1. KTlO2 (R-3m): SevenNet-l3i5 (machine-learned potential) min. optical phonon freq. at Γ (imag. as negative) 91.90 cm⁻¹
2. TiWSSe3 (P3m1): r²SCAN+rVV10 min. optical phonon freq. at Γ (imag. as negative) 23.98 cm⁻¹
3. AsTeCl (P63mc): PET-MAD-S 1.6+D3(BJ) (machine-learned potential) min. optical phonon freq. at Γ (imag. as negative) 27.78 cm⁻¹
4. Y3Ru2Sn (P4/mmm): DFT (r2SCAN) min. optical phonon freq. at Γ (imag. as negative) 67.56 cm⁻¹
5. Au3Sn6BiSb2 (C2/m): DFT (r2SCAN) min. optical phonon freq. at Γ (imag. as negative) 40.98 cm⁻¹
6. NaAg4Cl5 (I4/mmm), +0.75% uniaxial strain along [001]: PET-MAD-S 1.6+D3(BJ) (machine-learned potential) min. optical phonon freq. at Γ (imag. as negative) 12.79 cm⁻¹
7. SnHfGe2 (P3m1): DFT (r2SCAN) min. optical phonon freq. at Γ (imag. as negative) 14.08 cm⁻¹
8. PbCrF6 (R-3): DFT (r2SCAN) min. optical phonon freq. at Γ (imag. as negative) 76.95 cm⁻¹
9. KClF2 (R-3m): DFT (PBEsol) min. optical phonon freq. at Γ (imag. as negative) 89.64 cm⁻¹, mean high-frequency relative permittivity 2.081, static refractive index n(0) averaged over directions 1.442, birefringence (n_e − n_o) 0.262
10. Cs3SbS3 (R3m): DFT (PBEsol) min. optical phonon freq. at Γ (imag. as negative) 38.55 cm⁻¹, mean high-frequency relative permittivity 4.214, static refractive index n(0) averaged over directions 2.053, birefringence (n_e − n_o) -0.115
11. Ca2AgCuS4 (C2/m): DFT (r2SCAN) min. optical phonon freq. at Γ (imag. as negative) 46.44 cm⁻¹
12. HfZrTi2Ni2Ru2 (P-4m2): DFT (r2SCAN) min. optical phonon freq. at Γ (imag. as negative) 68.41 cm⁻¹
13. YCuIn (C2/m): DFT (PBEsol) min. optical phonon freq. at Γ (imag. as negative) 76.67 cm⁻¹, dimensionless electron–phonon coupling λ_el-ph 0.403, electronic mean free path ℓ at 300 K 5.304 nm
14. BaGeAs2O8 (C2/m), +0.5% biaxial strain in the (001) plane: DFT (r2SCAN) min. optical phonon freq. at Γ (imag. as negative) 63.86 cm⁻¹
15. LaAgO (P4/nmm): hybrid DFT (HSE06) min. optical phonon freq. at Γ (imag. as negative) 43.93 cm⁻¹
16. CdHg3STe3 (Amm2), +1.6% biaxial strain in the (001) plane: AM05 min. optical phonon freq. at Γ (imag. as negative) 11.07 cm⁻¹
17. FeRh2In (P4/mmm): PET-OMat-S (machine-learned potential) min. optical phonon freq. at Γ (imag. as negative) 124.5 cm⁻¹
18. RbNaSn2Cl6 (R3), on the lattice of KNaSn2Cl6: DFT (r2SCAN) min. optical phonon freq. at Γ (imag. as negative) 42.95 cm⁻¹, mean high-frequency relative permittivity 3.127, static refractive index n(0) averaged over directions 1.768, birefringence (n_e − n_o) -0.025
19. Co2HfSi2 (I4/mmm), -0.75% biaxial strain in the (100) plane: DFT (r2SCAN) min. optical phonon freq. at Γ (imag. as negative) 144.4 cm⁻¹
20. Ba4Hf3PbO12 (P4/mmm): DFT (r2SCAN) min. optical phonon freq. at Γ (imag. as negative) 54.64 cm⁻¹, mean high-frequency relative permittivity 4.617, static refractive index n(0) averaged over directions 2.149
21. cubic BaSi2, +0.5% uniaxial strain along [001]: DFT (PBEsol) min. optical phonon freq. at Γ (imag. as negative) 54.67 cm⁻¹
22. K2Ag2TiSe4 (C222): DFT (r2SCAN) min. optical phonon freq. at Γ (imag. as negative) 27.81 cm⁻¹, mean high-frequency relative permittivity 5.068, static refractive index n(0) averaged over directions 2.251
23. Cd2Hg3STe4 (Cm), -2.4% uniaxial strain along [010], other dimensions held: N12 min. optical phonon freq. at Γ (imag. as negative) 19.87 cm⁻¹
24. Cu3PSe4 (P-43m), -1% biaxial strain in the (001) plane: SevenNet-l3i5 (machine-learned potential) min. optical phonon freq. at Γ (imag. as negative) 36.65 cm⁻¹